Computed values

| crystal | symmetry | method | result |
|---|---|---|---|
| Rh2NiAl3 | P4/mmm | r²SCAN | volume of the unit cell 76.48 Å³; number of formula units Z 1 |
| InGaO₃ | R3c, no. 161 | MACE-MPA-0 (machine-learned potential) | unit-cell volume (hexagonal axes, 30 atoms) 342.9 Å³; volume per atom 11.43 Å³ |